Crystal & Space group & Method & Result \\
\hline
CsAgThSe$_3$ & Cmcm, orthorhombic & r2SCAN+rVV10 & unit cell volume (24 atoms) 747.1 Å³ \\
potassium metaborate (KBO$_2$) & R$\bar{3}$c, rhombohedral & DFT-HSE06 & unit cell volume (hexagonal axes) 1040 Å³; number of formula units Z 18 \\
CoPt2Ni & Pmm2 & DFT-PBE & conventional cell volume 54.07 Å³; number of formula units Z 1 \\
MgV$_2$S$_4$ & Pnnm, orthorhombic & DFT-r2SCAN & unit cell volume (14 atoms) 239.0 Å³ \\
Mn$_9$As$_3$Te$_4$ & I$\bar{4}$m2, tetragonal & DFT-r2SCAN & unit cell volume (32 atoms) 793.6 Å³; volume per atom 24.80 Å³ \\
KFeSe$_2$ & C2/c, monoclinic & DFT-r2SCAN & conventional cell volume (16 atoms) 449.9 Å³; volume per atom 28.12 Å³ \\
TiIrSi & Pnma, orthorhombic & DFT-PBEsol & unit cell volume 171.3 Å³; number of formula units Z 4; volume per atom 14.27 Å³ \\
Ag$_2$H & P$\bar{3}$m1, trigonal & DFT-r2SCAN & cell volume 37.69 Å³; number of formula units Z 1 \\
YHfPt$_2$ & P2$_1$/m, monoclinic & DFT-r2SCAN & unit cell volume (8 atoms) 162.9 Å³ \\
ordered Sn$_{0.5}$Ge$_{0.25}$Si$_{0.25}$ & R3m, rhombohedral & DFT-PBEsol & unit cell volume (hexagonal axes, 12 atoms) 332.9 Å³ \\
LaZrNO$_2$ & Pmma, orthorhombic & DFT-r2SCAN & unit cell volume (Z = 2) 144.4 Å³ \\
HfNiBi & Pmma, orthorhombic & DFT-r2SCAN & conventional cell volume 134.0 Å³; number of formula units Z 2 \\